Calculated properties

crystal	symmetry	method	result
Nb	-	WC	conventional cell volume (2 atoms) 35.44 Å³
RbGeI₃	No. 221	r2SCAN meta-GGA	conventional cell volume 208.4 Å³; number of formula units Z 1
CaCuGa₆	No. 123	MACE-MPA-0 (machine-learned potential)	conventional cell volume (8 atoms) 152.1 Å³; volume per atom 19.01 Å³
Cu₃SF	No. 11	r2SCAN+rVV10	conventional cell volume (10 atoms) 151.5 Å³